Calculated properties

Within r2SCAN+rVV10, amorphous Si73Ca27 oxide (remark: a learned potential made the glass) is found to have an isochoric specific heat capacity from harmonic phonons at 100 K of 0.282 J g⁻¹ K⁻¹, an isochoric specific heat capacity from harmonic phonons at 150 K of 0.433 J g⁻¹ K⁻¹, an isochoric specific heat capacity from harmonic phonons at 200 K of 0.554 J g⁻¹ K⁻¹, an isochoric specific heat capacity from harmonic phonons at 250 K of 0.653 J g⁻¹ K⁻¹, an isochoric specific heat capacity from harmonic phonons at room temperature of 0.733 J g⁻¹ K⁻¹ and an isochoric specific heat capacity from harmonic phonons at 400 K of 0.854 J g⁻¹ K⁻¹.

Within r2SCAN+rVV10, a-Zr0.42Al0.3Hf0.28OxNy (N/(N+O) = 0.1) (remark: a learned potential made the glass) is found to have an isochoric specific heat capacity from harmonic phonons at 500 K of 0.486 J g⁻¹ K⁻¹ and an isochoric specific heat capacity from harmonic phonons at 600 K of 0.505 J g⁻¹ K⁻¹.